DFT results

rhombohedral Rb3TmU3O12 (R-3m)
functional: r²SCAN
volume of the unit cell (hexagonal axes): 932.0 Å³
number of atoms in the cell: 57

MoAu7 (P-6m2)
functional: PET-OMat-S (machine-learned potential)
volume of the unit cell: 142.5 Å³
number of atoms in the cell: 8

orthorhombic InAu3Sn (Pmmn)
functional: PET-MAD-S 1.6 (machine-learned potential)
volume of the unit cell: 212.8 Å³
number of formula units Z: 2

monoclinic ZrCu3Si2 (C2/m)
functional: r²SCAN
volume of the unit cell (Z = 4): 335.8 Å³

rhombohedral Al2In3P4Sb (R3m)
functional: SCAN+rVV10
volume of the unit cell (hexagonal axes): 742.8 Å³
number of formula units Z: 3

rhombohedral Hg3Mn4S3Te4 (R3m)
functional: r²SCAN
volume of the unit cell (hexagonal axes, Z = 3): 1226 Å³

cubic CrZrF6 (Fm-3m)
functional: PET-OMat-S (machine-learned potential)
volume of the unit cell: 572.0 Å³
number of formula units Z: 4
volume per atom: 17.88 Å³

orthorhombic CeMnSi2 (Cmcm)
functional: r²SCAN
volume of the unit cell (16 atoms): 298.6 Å³

rhombohedral RhAlF6 (R-3)
functional: PET-OMat-S (machine-learned potential)
volume of the unit cell (hexagonal axes): 283.7 Å³
number of formula units Z: 3
volume per atom: 11.82 Å³

Ba2InGaO5 (Imma)
functional: r²SCAN
volume of the unit cell (Z = 4): 565.9 Å³
volume per atom: 15.72 Å³

YRhAgZn (F-43m)
functional: GGA-PBEsol
volume of the unit cell (Z = 4): 280.2 Å³
volume per atom: 17.51 Å³

tetragonal MgAu5Zn (P4/mmm)
functional: r²SCAN
volume of the unit cell (7 atoms): 124.5 Å³
volume per atom: 17.79 Å³

HfAlB4 (Pmmm)
functional: GGA-PBEsol
volume of the unit cell (6 atoms): 54.60 Å³
volume per atom: 9.099 Å³

monoclinic Ac4Cu3IrO12 (P2/m)
functional: r²SCAN
volume of the unit cell: 254.8 Å³
number of formula units Z: 1

orthorhombic Ru3CN2 (Amm2)
functional: r²SCAN
volume of the unit cell (Z = 2): 128.2 Å³
volume per atom: 10.68 Å³

Dy5Si2BO13 (Pm)
functional: r²SCAN
volume of the unit cell: 492.2 Å³
number of atoms in the cell: 42